DFT results

crystal  space group  theory  result
Rb₂CsKAg₄S₄  C2/m  HSE06  volume of the unit cell 666.3 Å³; number of formula units Z 2
Cd₅BeS₄Se₂  Pmm2  BEEF-vdW  volume of the unit cell 305.3 Å³; number of atoms in the cell 12
Sc2SnO5  Cmcm  r2SCAN  cell volume V 427.5 Å³; number of formula units Z 4
intermetallic ScHfRu₂  Immm  PET-OMat-S (machine-learned potential)  unit cell volume (8 atoms) 133.7 Å³
Ti₈Al₂C₃N₃  P-3m1  r2SCAN  cell volume (16 atoms) 186.4 Å³
cesium gallium bismuth hydride CsGaBiH  P3m1  r2SCAN  unit cell volume 120.4 Å³; number of atoms in the cell 4
C₅N₄  R3c  rev-vdW-DF2  volume of the conventional unit cell (hexagonal axes) 756.7 Å³; number of formula units Z 6
intermetallic ZrPd₂  I4/mmm  r2SCAN  unit-cell volume 103.0 Å³; number of atoms in the cell 6
β-ZrSi  Cmcm  LDA  unit cell volume (8 atoms) 136.0 Å³; volume per atom 17.00 Å³
barium zinc oxide BaZn₄O₅  Pca2₁  r2SCAN  unit cell volume 1082 Å³; number of atoms in the cell 80; volume per atom 13.52 Å³
intermetallic LaPt₄In  F-43m  MACE-MPA-0 (machine-learned potential)  unit cell volume (24 atoms) 464.9 Å³
intermetallic MgZnHf₄In₆  C2/m  r2SCAN  conventional cell volume 500.1 Å³; number of atoms in the cell 24
intermetallic AgCd₅  P4/mmm  PET-OMat-S (machine-learned potential)  conventional cell volume (6 atoms) 129.3 Å³
In5N4Sb  I-4  PET-OMat-S (machine-learned potential)  unit cell volume (Z = 2) 379.3 Å³
yttrium nickel silicide YNiSi  I4₁md  SevenNet-0 (machine-learned potential)  cell volume 217.4 Å³; number of atoms in the cell 12
manganese boride MnB₄  Pnnm  r2SCAN  volume of the unit cell 71.96 Å³; number of atoms in the cell 10
yttrium scandium indium selenide Y₂ScIn₃Se₆  C2/m  r²SCAN+rVV10  cell volume V (24 atoms) 648.0 Å³
SrAlGeH  P3m1  r2SCAN  volume of the unit cell (Z = 1) 77.68 Å³; volume per atom 19.42 Å³
hafnium niobium carbide HfNb₃C₄  Cmmm  r²SCAN-L  unit cell volume 184.8 Å³; number of atoms in the cell 16
PbAs₂S₄  Pnma  PBE  volume of the conventional unit cell 662.4 Å³; number of formula units Z 4
TaNb2Si2  P4/mbm  PET-MAD-S 1.6 (machine-learned potential)  unit cell volume 157.7 Å³; number of formula units Z 2; volume per atom 15.77 Å³
intermetallic Ni₃Au₃Sn₂  Pm  PBEsol  unit cell volume 125.3 Å³; number of atoms in the cell 8
intermetallic VNb₂  I4/mmm  SCAN+rVV10  cell volume V 97.40 Å³; number of formula units Z 2
Zr3Os2Pt  P-3m1  r2SCAN  cell volume V 107.4 Å³; number of atoms in the cell 6
Nb2Pd  Fmmm  PET-MAD-S 1.6 (machine-learned potential)  volume of the conventional unit cell 202.7 Å³; number of atoms in the cell 12
ZnGeN₂  P3m1  LDA  cell volume (4 atoms) 44.87 Å³
K₄Au₂PBi  Amm2  HSE06  cell volume V 525.2 Å³; number of formula units Z 2; volume per atom 32.82 Å³
Cu₂Fe₃Sn(PO₄)₆  P1  r²SCAN+U  unit cell volume (36 atoms) 436.0 Å³
Ga₂SeS  R3m  rev-vdW-DF2  cell volume V (hexagonal axes) 280.8 Å³; number of formula units Z 3; volume per atom 23.40 Å³
alpha-LiGaO₂  -  PBEsol+D3(BJ)  cell volume V (hexagonal axes) 106.2 Å³; number of formula units Z 3
intermetallic Ag₄Al₃  I4mm  PBEsol  conventional cell volume (Z = 2) 228.7 Å³
intermetallic AuNiIn₈  C222  MACE-MPA-0 (machine-learned potential)  conventional cell volume 487.4 Å³; number of formula units Z 2; volume per atom 24.37 Å³